{"formula": "BiCu2InTe4", "sg": "P1, triclinic", "xc": "the learned potential PET-MAD, at its own relaxed structure and not DFT's", "volume V after geometry optimisation with a machine-learned force field [A^3/atom]": 30.16, "E_f (MLIP energies, MLIP-relaxed geometries) [eV per atom]": -0.270, "MLIP energy above competing phases (MLIP-relaxed structures) [meV atom⁻¹]": 20}